With PET-MAD-S 1.6 (machine-learned potential), we obtain for W4Ta2Ti (space group C2/m) a unit-cell volume (Z = 2) of 232.4 Å³ and a volume per atom of 16.60 Å³.

With PET-OMat-S (machine-learned potential), we obtain for FeMnO3 (space group R-3) a unit-cell volume (hexagonal axes) of 319.9 Å³ and a number of atoms in the cell of 30.

With r2SCAN+rVV10+SOC, we obtain for Ga2In2Zn4SrBa (space group Amm2) a unit-cell volume of 451.4 Å³ and a number of atoms in the cell of 20.

Calculations on PdP2 (space group C2/c) with DFT (LDA) yield a unit-cell volume (12 atoms) of 193.7 Å³ and a volume per atom of 16.14 Å³.

Calculations on Na4Ga2S5 (space group P21/c) with hybrid DFT (HSE06) yield a unit-cell volume (44 atoms) of 981.2 Å³.

With MACE-MPA-0 (machine-learned potential), we obtain for CaSrHf2O6 (space group P4/mmm) a unit-cell volume (10 atoms) of 140.0 Å³ and a volume per atom of 14.00 Å³.

Calculations on Zn4AsPN6 (space group Cm) with DFT (PBEsol) yield a unit-cell volume of 261.6 Å³, a number of atoms in the cell of 24 and a volume per atom of 10.90 Å³.

With PET-OMAD-S (machine-learned potential), we obtain for ZrSi2 (space group P6_222) a unit-cell volume (Z = 3) of 146.2 Å³ and a volume per atom of 16.25 Å³.